DFT results

Task: estimate the mTASK result for Cd2Hg2Mg3Zn3Se10 (Pm) (remark: doubtful).
Answer: k at 193 nm 0.751